Calculations on Sc$_5$Sn$_2$ (C2/c) with DFT-r2SCAN yield a net spin magnetisation including spin-orbit coupling of 2.02 μB per formula unit.
With r2SCAN+rVV10, we obtain for AlAs (Pbca) a calculated band gap of 2.08 eV. In experiments on AlAs (phase not stated), the band gap is 2.2 eV (at 0 or 4 K).
With DFT (LDA), we obtain for HfGaAl (Pmma) a density of states within about 0.2 eV of the Fermi energy of 0.449 states/eV per atom.
Calculations on YPdAl4 (Cmcm) with DFT-r2SCAN yield an unscreened Drude plasma frequency ħω_p of 4.32 eV, a minimum unscreened plasma energy over polarizations of 2.92 eV, a lowest plasmon excitation energy of 15.39 eV, a plasmonic figure of merit −ε′/ε″ at 633 nm of 0.09, a percentage of solar radiation absorbed by an opaque slab of 38 % and a T$_{lum}$ (film thickness 10 nm) of 17 %.
Calculations on HfCoGa$_5$ (P4/mmm) with DFT-r2SCAN yield an average vacancy-set energy of 0.16 eV.
With DFT-HSE06, we obtain for In$_3$ThCl$_7$ (Cm) a calculated direct gap E$_g$^dir of 3.63 eV, a calculated band gap in the presence of spin-orbit coupling of 3.35 eV and a calculated spin-orbit-corrected direct band-gap energy of 3.61 eV.
With DFT-r2SCAN, we obtain for Ba$_2$CaCuGa$_2$F$_{14}$ (C2/c) a high-frequency edge of the phonon DOS of 582 1/cm, a highest LO phonon frequency at Γ of 582 1/cm, a ⟨ω$_{ph}$⟩ of 262 1/cm, a Θ$_D$ from the first moment of the phonon DOS of 503 K, a width of the largest phonon bandgap of 26 1/cm and a ZPE of 48.8 meV/atom.
With DFT-r2SCAN, we obtain for Ba$_2$Fe$_2$N$_3$ (Cmce) a principal EFG component V$_{zz}$ at the Ba site of -20.9 ×10²¹ V/m², an EFG asymmetry (Ba) of 0.14, a size of the Ba NMR quadrupolar coupling C$_Q$ of 119 MHz, a highest Ba NQR frequency of 59.8 MHz, a principal EFG component V$_{zz}$ at the Fe site of -8.14 ×10²¹ V/m² and an EFG asymmetry (Fe) of 0.71.
Calculations on double perovskite LiSm$_2$OsO$_6$ with DFT-r2SCAN yield a separation of the two highest valence bands in the VBM spin channel of 0.11 eV.
Calculations on CaAlLaGa (F$\bar{4}$3m) with DFT-r2SCAN yield a ρ$_{calc}$ of 4.354 g cm⁻³, a mean nearest-neighbour (NN) spacing of 3.244 Å, an a of 7.492 Å and an avg. NN distance at the Al site (8 neighbors) of 3.244 Å.
Calculations on Al1 Cl6 K1 Rb2 (Fm-3m) with r2SCAN+rVV10 yield an electron DOS effective mass of 0.41 m_0, a 300 K effective density of conduction-band states N$_C$ of 6.5e+18 cm⁻³, a splitting between the lowest and second-lowest conduction bands of 0.59 eV, a hole eff. mass of 2.8 m_0, a hole density-of-states effective mass of 9.8 m_0 and a valence band effective density of states N$_v$ at 300 K of 7.8e+20 cm⁻³.
With DFT-r2SCAN, we obtain for ScMn$_2$B$_6$ (Immm) a product of resistivity and electron mean free path along the least favourable axis of 31.6 ×10⁻¹⁶ Ω m².
Calculations on Rh$_4$ZnSi$_2$ (I4/mmm) with DFT-r2SCAN yield a minimum over directions of the r2SCAN phonon-limited resistivity ρ at 300 K of 11.32 uOhm cm, a ρ$_{max}$/ρ$_{min}$ over crystal directions in r2SCAN of 2.84, a phonon-limited resistivity at 77 K from the Ziman formula (r2SCAN) of 2.08 uOhm cm, a phonon-limited temperature coefficient of resistivity α (r2SCAN, 300 K) of 0.371 % per K, a τ$_{Drude}$(300 K) of 16.1 fs and a ħω_p (r²SCAN) of 4.59 eV.
With PET-OMat-S (machine-learned potential), we obtain for Ta$_4$WV (P4/mmm) a V/N of 17.1 Å^3/atom.
Calculations on CoTi$_4$(PO$_4$)$_6$ (R$\bar{3}$) with r2SCAN+U yield a d$_{NN}$(P–O) of 1.51 Å, a d$_{NN}$(Ti–O) of 1.86 Å and a d$_{NN}$(Co–O) of 2.16 Å.
Calculations on a missing germanium atom (VGe) in Ag$_2$MgGeO$_4$ (I$\bar{4}$) (reservoirs: phases into which the host would decompose) with r2SCAN with HSE06 band edges (remark: further charges may be stable) yield a charge-state +2 formation energy (E$_F$ at the VB maximum) of 3.15 eV, a charge-state +1 formation energy (E$_F$ at the VB maximum) of 3.42 eV, a charge-state -1 formation energy (E$_F$ at the VB maximum) of 5.55 eV, a charge-state -2 formation energy (E$_F$ at the VB maximum) of 7.66 eV and a charge-state -3 formation energy (E$_F$ at the VB maximum) of 10.51 eV.